DFT results

At the r²SCAN+rVV10 level, triclinic C14H22Cl4N4 (P-1) shows a Bader partial charge averaged over C sites of 0.23 e, a Bader partial charge averaged over H sites of 0.22 e, a Bader partial charge averaged over N sites of -1.25 e and a Bader partial charge averaged over Cl sites of -0.77 e.
According to r2SCAN, rhombohedral BiMgIn2O6 (R3) has a Bader partial charge averaged over Bi sites of 2.15 e, a Bader partial charge averaged over Mg sites of 1.76 e, a Bader partial charge averaged over In sites of 1.94 e and a Bader partial charge averaged over O sites of -1.30 e.
At the r2SCAN level, rhombohedral Sr3TcN3 (R-3) shows a Bader partial charge averaged over Sr sites of 1.36 e, a Bader partial charge averaged over Tc sites of 1.08 e and a Bader partial charge averaged over N sites of -1.62 e.
According to r2SCAN, Cu6FeGeSe8 (F-43m) has a Bader partial charge averaged over Cu sites of 0.48 e, a Bader partial charge averaged over Fe sites of 1.01 e, a Bader partial charge averaged over Ge sites of 0.97 e and a Bader partial charge averaged over Se sites of -0.61 e.